Formula	Space group	Method	Theoretical minimum direct energy gap [eV]
tetragonal AgTlI2	No. 140	HSE06	2.238
Ga3Al2P5	C2	HISS	3.167